According to PBE, potassium tetrafluoroaurate in I4/mcm has a volume of the unit cell (Z = 4) of 443.3 Å³ and a volume per atom of 18.47 Å³.
At the HSE06 level, MgBa3KSb3 in Pm shows a volume of the unit cell of 325.8 Å³ and a number of atoms in the cell of 8.